With MS-PBEl, we obtain for L12 CrNi3 a unit cell volume of 43.66 Å³, a number of formula units Z of 1 and a volume per atom of 10.92 Å³.
Calculations on NaBiPd2F8 (space group I422) with r2SCAN yield a cell volume of 330.0 Å³ and a number of atoms in the cell of 24.